PuRuB4 (Cmmm) by DFT (PBEsol) (remark: not the ground state) -> lattice constant a 7.318 Å, lattice constant b 9.371 Å, lattice constant c 3.471 Å, density 10.84 g/cm³, mean distance to the nearest neighbour 1.980 Å, shortest distance from B to its first shell of neighbours 1.733 Å
PrNi2Si2 (I4/mmm) by r2SCAN meta-GGA -> elastic constant (C11) 246 GPa, elastic constant (C12) 69.3 GPa, elastic constant (C13) 93.4 GPa, elastic constant (C33) 190 GPa, elastic constant (C44) 88.7 GPa, elastic constant (C66) 58.5 GPa